Computed values

## monoclinic MoVNaO6 [Cm]
r2SCAN results
field gradient Vzz (Na): -0.72 ×10²¹ V/m²
field gradient's asymmetry (Na): 0.99
quadrupole coupling size (Na): 1.80 MHz
highest NQR line (Na): 1.04 MHz
field gradient Vzz (V): -3.97 ×10²¹ V/m²
field gradient's asymmetry (V): 0.69

## trigonal Pu2O2S [P-3m1]
PBEsol results
net magnetic moment: 2.00 μB/atom

## monoclinic InTl5Au6Ba2 [Pm]
PBEsol results
volume: 25.0 Å³/atom

## alpha-SnO, N at the O position, in the growth that favours it most
r²SCAN+rVV10 with HSE06 band edges results
formation energy with Fermi level in mid gap: 1.27 eV

## cubic ZnF3 [Pm-3m]
r2SCAN results
shear modulus: 40.0 GPa
Young's modulus: 105 GPa
Poisson ratio: 0.31
density: 3.72 g/cm³
hydrostatic bulk modulus: 93.9 GPa
universal anisotropy index: 2.8

## cubic Pd21Mg2P6 [Fm-3m]
r2SCAN results
permittivity at 633 nm (ε1): -6.0
permittivity at 633 nm (ε2): 19

## tetragonal Cu2SiO4 [P42/mcm]
r²SCAN+U results
largest atomic moment: 0.68 μB
magnetisation: 0.00 T
lead of parallel spins over the best other order: -13 meV per magnetic atom

## monoclinic La2SiO5 [C2/c], N at the O position, site 8f at 0.12 0.22 0.31
r²SCAN with HSE06 band edges results
emission width at 300 K (electron capture at charge 0): 0.69 eV

## BaAg2SiS4 [I222]
r2SCAN results
distance to the next valence band: 1.38 eV

## monoclinic VCu2CsTe4 [C2], temperature: 300
r²SCAN+rVV10 results
lattice thermal conductivity in its best direction at 300 K by the Boltzmann equation in r2SCAN: 1.01 W/(m K)
mean lattice thermal conductivity with one isotope of each element at 300 K by the Boltzmann equation in r2SCAN: 0.68 W/(m K)
share of the heat-carrying phonons' scattering that is by four-phonon collisions at 300 K by the Boltzmann equation in r2SCAN: 14.7 %
free path beyond which half of the heat is carried at 300 K by the Boltzmann equation in r2SCAN: 13.4 nm
lattice thermal conductivity along a at 300 K by the Boltzmann equation in r2SCAN: 0.39 W/(m K)
lattice thermal conductivity along b at 300 K by the Boltzmann equation in r2SCAN: 1.01 W/(m K)

## rhombohedral Zr2PSe2 [R-3m]
r²SCAN+rVV10 results
remark: metallic, and in good metals electrons carry most of the heat
bulk over shear modulus: 1.57
longitudinal sound speed: 4.11 km/s
transverse sound speed: 2.41 km/s
mean sound speed: 2.68 km/s
Debye temperature: 283 K
minimum lattice thermal conductivity: 0.63 W/(m K)

## tetragonal CuTlTe2 [I-42d]
HSE06 results
remark: without spin-orbit coupling
theoretical band gap: 0.09 eV
experimental value: CuTlTe2 (phase not stated): band gap = 0.9 eV